First-principles data

We ran r²SCAN on C3Nb2Ti in C2/m and found that its bulk modulus is 296 GPa.
We ran r²SCAN on SrIrAl11 in C2/m and found that its shortest Al–Al distance is 2.60 angstrom, its distance between the nearest iridium and aluminum atoms is 2.60 angstrom and its distance between the nearest strontium and aluminum atoms is 3.31 angstrom.
We ran r2SCAN+rVV10 on a neutral Cd-site vacancy (V(Cd)) in Cd2Mg2Se3Te in C2 and found that its vacancy-induced Δμ_tot is 0.00 Bohr magnetons.
When As2O6Sr in P-31m is calculated with HSE, the ε∞ is 3.15, the refractive index is 1.78, the double refraction is 0.147, the sub-bandgap reflectance is 0.078 and the high-frequency polarizability α∞ is 11.2 Å³ per formula unit.
When Ca2GaIr2 in Immm is calculated with r²SCAN, the bulk modulus is 101 GPa.
When FTe2W in R-3m is calculated with WC, the density of states within about 0.2 eV of the Fermi energy is 0.540 states/eV per atom and the Fermi velocity averaged over the Fermi surface is 4.164 10⁵ m/s.
When C4H10N8O6Sr in P-1 is calculated with r2SCAN+rVV10, the computed lowest direct bandgap is 2.07 eV.
When Br2HTl in I4/mcm (shear strain of +4.5% between the [110] and [001] directions) is calculated with HSE, the average nearest-neighbor distance ⟨dNN⟩ is 2.134 angstrom, the d_min(Tl–first shell) is 3.444 angstrom and the first-shell Tl bond distance (max.) is 3.575 angstrom.